Computed values

Q: What does DFT (r2SCAN) give for orthorhombic Ag3In3Ga8 [Immm]?
A: The volume of the unit cell (28 atoms) is 547.4 Å³.

Task: estimate the hybrid DFT (HSE06) result for tetragonal RbZn4P2As [P4/mmm].
Answer: volume of the unit cell (Z = 1) 174.6 Å³

Q: What does SevenNet-0 (machine-learned potential) give for Li4Mg2Sn2SeS7 [P1]?
A: The volume of the unit cell is 373.2 Å³, the number of formula units Z is 1 and the volume per atom is 23.32 Å³.

Task: estimate the DFT (r2SCAN) result for trigonal Li2ZnMo2N4 [P31m].
Answer: volume of the unit cell (27 atoms) 267.6 Å³ and volume per atom 9.910 Å³

Q: What does r2SCAN+SOC give for orthorhombic Ta5Mo [Cmmm]?
A: The volume of the unit cell is 211.1 Å³ and the number of atoms in the cell is 12.

Q: What does MACE-MPA-0 (machine-learned potential) give for cubic KMoIn2F6 [Fm-3m]?
A: The volume of the unit cell is 796.7 Å³ and the number of formula units Z is 4.

Task: estimate the DFT (r2SCAN) result for PdCu6Zn [P4/mmm].
Answer: volume of the unit cell 96.96 Å³ and number of formula units Z 1

Q: What does DFT (PBEsol) give for D022 NbGa3?
A: The volume of the unit cell is 124.8 Å³ and the number of atoms in the cell is 8.

Q: What does rVV10 give for trigonal Ta2C [P-31m]?
A: The volume of the unit cell (Z = 3) is 128.2 Å³.

Q: What does DFT (r2SCAN) give for triclinic Sc4Ir [P-1]?
A: The volume of the unit cell (5 atoms) is 108.3 Å³ and the volume per atom is 21.66 Å³.

Q: What does HSEsol give for tetragonal ScV2Ga4 [I4/mmm]?
A: The volume of the unit cell is 208.2 Å³ and the number of formula units Z is 2.

Q: What does DFT (r2SCAN) give for MgGa2SeSTe2 [P1]?
A: The volume of the unit cell (7 atoms) is 197.5 Å³.

Task: estimate the MACE-MPA-0 (machine-learned potential) result for Cu6MgO4 [P63mc].
Answer: volume of the unit cell 256.5 Å³ and number of formula units Z 2

Q: What does r2SCAN+rVV10 give for orthorhombic Ca5Ga2Sb6 [Pbam]?
A: The volume of the unit cell (Z = 2) is 747.0 Å³ and the volume per atom is 28.73 Å³.

Task: estimate the DFT (PBE) result for rhombohedral Zn2SSe [R3m].
Answer: volume of the unit cell (hexagonal axes) 261.2 Å³ and number of formula units Z 3

Q: What does r2SCAN+rVV10 give for triclinic Y10Os2Br15 [P-1]?
A: The volume of the unit cell (Z = 1) is 814.3 Å³.

Q: What does DFT (PBEsol) give for monoclinic ThSnS3 [P21/m]?
A: The volume of the unit cell (Z = 2) is 240.7 Å³.

Task: estimate the r2SCAN+D3(BJ) result for brucite MgH2O2 [P-3m1].
Answer: volume of the unit cell (Z = 1) 38.51 Å³

Task: estimate the DFT (PBE) result for monoclinic YLuSi2O7 [C2].
Answer: volume of the unit cell 287.4 Å³ and number of atoms in the cell 22

Q: What does PET-OMAD-S (machine-learned potential) give for tetragonal Ga2AlP2N [I-4m2]?
A: The volume of the unit cell (Z = 2) is 203.1 Å³ and the volume per atom is 16.93 Å³.

Task: estimate the DFT (r2SCAN) result for orthorhombic Zr4SiC2 [Cmcm].
Answer: volume of the unit cell (Z = 4) 453.3 Å³

Q: What does DFT (PBE) give for cubic IrSbTe [P213]?
A: The volume of the unit cell is 272.6 Å³, the number of formula units Z is 4 and the volume per atom is 22.72 Å³.

Task: estimate the DFT (PBE) result for triclinic Cs2Mn4F13 [P1].
Answer: volume of the unit cell 331.4 Å³ and number of formula units Z 1

Task: estimate the r2SCAN+rVV10 result for cubic LiIn3Br6 [Fm-3m].
Answer: volume of the unit cell 1179 Å³, number of formula units Z 4 and volume per atom 29.47 Å³

Task: estimate the PET-MAD-S 1.6 (machine-learned potential) result for tetragonal In4Ga2N3As3 [P-4m2].
Answer: volume of the unit cell (12 atoms) 235.9 Å³

Q: What does DFT (r2SCAN) give for cubic UPd2In [Fm-3m]?
A: The volume of the unit cell is 322.1 Å³ and the number of atoms in the cell is 16.

Q: What does DFT (PBE) give for BN [F-43m]?
A: The volume of the unit cell (8 atoms) is 47.55 Å³.

Q: What does DFT (PBEsol) give for UGe3 [Pm-3m]?
A: The volume of the unit cell (Z = 1) is 71.08 Å³ and the volume per atom is 17.77 Å³.

Q: What does PET-OMAD-S (machine-learned potential) give for hexagonal Ni6BSi2 [P-62m]?
A: The volume of the unit cell (9 atoms) is 89.69 Å³.

Q: What does DFT (r2SCAN) give for monoclinic Cs2NaTaS4 [P21/m]?
A: The volume of the unit cell (16 atoms) is 529.9 Å³.

Q: What does rev-vdW-DF2 give for tetragonal Sb2OS2 [P4/nmm]?
A: The volume of the unit cell (Z = 2) is 202.4 Å³ and the volume per atom is 20.24 Å³.

Q: What does DFT (PBEsol) give for H4MnO2Cl2 [C2/m] (remark: not the ground state)?
A: The volume of the unit cell (Z = 2) is 231.0 Å³ and the volume per atom is 12.84 Å³.